CuAu-type In0.5Ga0.5As, arsenic antisite on the indium site, optimal growth conditions for forming the defect; r2SCAN+rVV10 with HSE06 band edges (remark: further charges may be stable); midgap formation energy 1.13 eV
AgAuO2 in P21/c, monoclinic, vacant gold site, host decomposition products as atomic reservoirs; r2SCAN with HSE06 band edges (remark: further charges may be stable); midgap formation energy 2.80 eV
kesterite Ag2ZnSiSe4, phosphorus incorporated on the silicon sublattice, optimal growth conditions for forming the defect; r2SCAN with HSE06 band edges; midgap formation energy 0.81 eV
Tc3Se4I in P21/c, monoclinic, fluorine incorporated on the iodine sublattice, optimal growth conditions for forming the defect; r2SCAN+rVV10 with HSE06 band edges; midgap formation energy 0.73 eV
Ca5Si2O8(CO3) in P21/c, interstitial Si, in the growth that favours it most; r2SCAN with HSE06 band edges (remark: further charges may be stable); midgap formation energy 6.59 eV
ordered ZnSe0.875S0.125 in F-43m, cubic, fluorine incorporated on the sulfur sublattice, optimal growth conditions for forming the defect; r2SCAN with HSE06 band edges; midgap formation energy 0.99 eV
AgCuO2 in C2/m, Cl on O's site, in equilibrium with the phases into which the crystal would decompose; r2SCAN with HSE06 band edges (remark: further charges may be stable); midgap formation energy 1.62 eV
ZnInGeAs3 in Cm, monoclinic, tin incorporated on the indium sublattice, optimal growth conditions for forming the defect; r2SCAN+rVV10 with HSE06 band edges; midgap formation energy -0.03 eV
CaSiN2 in Pbca, orthorhombic, lanthanum incorporated on the calcium sublattice, Wyckoff position 8c at (0.15, 0.23, 0.19), growth conditions giving the defect its lowest formation energy; r2SCAN with HSE06 band edges (remark: further charges may be stable); midgap formation energy 0.24 eV
BaAgTeF in P4/nmm, tetragonal, lanthanum incorporated on the barium sublattice, optimal growth conditions for forming the defect; r2SCAN+rVV10 with HSE06 band edges (remark: further charges may be stable); midgap formation energy 0.68 eV
Cu(C4H4N2)(SCN) in P21, monoclinic, silicon incorporated on the nitrogen sublattice, 2a position, fractional coordinates 0.23, 0.88, 0.29, equilibrated with the crystal's decomposition phases; r2SCAN+rVV10 with HSE06 band edges; midgap formation energy 3.74 eV
Ruddlesden-Popper Ba2ZrO4 in I4/mmm, tetragonal, zirconium antisite on the barium site, optimal growth conditions for forming the defect; r2SCAN with HSE06 band edges (remark: further charges may be stable); midgap formation energy -0.26 eV
Cu2InAlTe4 in I-4, tetragonal, fluorine incorporated on the tellurium sublattice, optimal growth conditions for forming the defect; r2SCAN+rVV10 with HSE06 band edges (remark: further charges may be stable); midgap formation energy 2.25 eV
CuMg2InS4 in I-42m, tetragonal, vacant copper site, optimal growth conditions for forming the defect; r2SCAN with HSE06 band edges (remark: further charges may be stable); midgap formation energy 0.46 eV
ordered Ga0.2Al0.8P in Imm2, orthorhombic, phosphorus antisite on the gallium site, optimal growth conditions for forming the defect; r2SCAN with HSE06 band edges; midgap formation energy 1.50 eV
BaLaAuTeSe2 in Cmcm, Y on Ba's site, in the growth that favours it most; r2SCAN+rVV10 with HSE06 band edges; midgap formation energy 1.56 eV
BaSbO2Cl in Cmcm, O on Cl's site, in the growth that favours it most; r2SCAN with HSE06 band edges (remark: further charges may be stable); midgap formation energy 1.08 eV
CaAl2O4 in P21/c, Al on Ca's site, site 4e at 0.0 0.21 0.13, in the growth that favours it most; r2SCAN with HSE06 band edges; midgap formation energy 1.01 eV
ordered Mg0.125Zn0.875Se in F-43m, cubic, aluminum incorporated on the zinc sublattice, Wyckoff position 24g (0, 0.25, 0.25), chemical potential limit giving the lowest defect formation energy; r2SCAN with HSE06 band edges; midgap formation energy -0.38 eV
Sc6TeO12 in R-3, rhombohedral, vacant scandium site, optimal growth conditions for forming the defect; r2SCAN with HSE06 band edges (remark: further charges may be stable); midgap formation energy 3.00 eV
Ag3NbSe2S2 in Cmm2, orthorhombic, silver antisite on the niobium site, optimal growth conditions for forming the defect; r2SCAN+rVV10 with HSE06 band edges (remark: further charges may be stable); midgap formation energy 2.24 eV
LaCuSe2 in P21/c, monoclinic, bromine incorporated on the selenium sublattice, Wyck. 4e, frac. coords 0.41 0.11 0.72, defect's lowest-energy growth limit; r2SCAN with HSE06 band edges (remark: further charges may be stable); midgap formation energy 0.89 eV
MoSeS in P-3m1, trigonal, fluorine incorporated on the selenium sublattice, optimal growth conditions for forming the defect; r2SCAN+rVV10 with HSE06 band edges; midgap formation energy 1.29 eV
Cd3BeTe4 in I-42m, tetragonal, vacant tellurium site, optimal growth conditions for forming the defect; r2SCAN+rVV10 with HSE06 band edges; midgap formation energy 1.64 eV